Simulation summary

With DFT (PBE), we obtain for Ge3Si [P3m1] a cell volume V of 182.3 Å³ and a number of formula units Z of 2.

With PET-OMAD-S (machine-learned potential), we obtain for YInN2 [Cmmm] a cell volume V of 430.5 Å³ and a number of formula units Z of 8.

Calculations on Fe5Ni5Si6 [Amm2] with r2SCAN meta-GGA yield a cell volume V (Z = 2) of 360.0 Å³.

With PET-MAD-S 1.6 (machine-learned potential), we obtain for In2Al4As5Bi [P3m1] a cell volume V of 314.1 Å³, a number of atoms in the cell of 12 and a volume per atom of 26.17 Å³.

With HSE06 hybrid DFT, we obtain for K2SrSnTe4 [I-42m] a cell volume V (Z = 2) of 598.9 Å³ and a volume per atom of 37.43 Å³.

Calculations on Rh2Ag3AuZn6 [I4mm] with HSE03 yield a cell volume V (Z = 2) of 364.6 Å³.

Calculations on RbKGe2Cl6 [P2_1] with r2SCAN+rVV10 yield a cell volume V (20 atoms) of 556.2 Å³ and a volume per atom of 27.81 Å³.

Calculations on LaSnSe [P4/nmm] with DFT (PBEsol) yield a cell volume V of 164.2 Å³ and a number of formula units Z of 2.

With PW91, we obtain for wurtzite AlSb [P63mc] a cell volume V of 119.7 Å³ and a number of formula units Z of 2.

With HSE06 hybrid DFT, we obtain for Ba2GeNAs [P2_1/m] a cell volume V (10 atoms) of 267.6 Å³ and a volume per atom of 26.76 Å³.

With r2SCAN meta-GGA, we obtain for Ta7Nb3C5P6 [P2/m] a cell volume V (42 atoms) of 579.6 Å³ and a volume per atom of 13.80 Å³.

With r2SCAN+rVV10, we obtain for CoHfS3 [R-3] a cell volume V (hexagonal axes, Z = 6) of 565.2 Å³.

Calculations on Mg2CdZnO4 [P3m1] with DFT (PBEsol) yield a cell volume V of 102.8 Å³, a number of atoms in the cell of 8 and a volume per atom of 12.85 Å³.

Calculations on CsZn2Al2 [I4/mmm] with DFT-LDA yield a cell volume V of 231.6 Å³ and a number of formula units Z of 2.

Calculations on Tl2NiCl5 [I4mm] with MACE-MPA-0 (machine-learned potential) yield a cell volume V of 482.0 Å³ and a number of atoms in the cell of 16.

Calculations on BaPt4In4 [P4_2/nmc] with r2SCAN meta-GGA yield a cell volume V of 410.9 Å³ and a number of formula units Z of 2.

With rev-vdW-DF2, we obtain for ZnGeS2 [P4mm] a cell volume V of 83.63 Å³ and a number of formula units Z of 1.

Calculations on Nb4ZnC3 [P6_3/mmc] with r2SCAN meta-GGA yield a cell volume V of 205.9 Å³ and a number of atoms in the cell of 16.

Calculations on LiBiS [P2_1/m] with DFT-LDA yield a cell volume V (6 atoms) of 138.8 Å³.

With r2SCAN meta-GGA, we obtain for Sr3FeN3 [P2_1/c] a cell volume V (Z = 4) of 506.5 Å³.

Calculations on In2GaAs3 [Imm2] with r2SCAN meta-GGA yield a cell volume V (12 atoms) of 317.7 Å³.

With optB86b-vdW, we obtain for La2TeI2 [R-3m] a cell volume V (hexagonal axes, 15 atoms) of 571.6 Å³.

Calculations on CrNi5P [P4/mmm] with DFT (PBEsol) yield a cell volume V of 77.88 Å³, a number of formula units Z of 1 and a volume per atom of 11.13 Å³.

With SevenNet-l3i5 (machine-learned potential), we obtain for PdNiZnAg [Cm] a cell volume V (8 atoms) of 117.3 Å³.